Task: estimate the rigid-ion Morse (force field) result for orthorhombic barium strontium zirconium oxide (BaSrZr<sub>2</sub>O<sub>6</sub>) in Pmma (Pmma order with 33% unlike pairs).
Answer: total energy with respect to the Imm2-ordered phase -1.132 meV per atom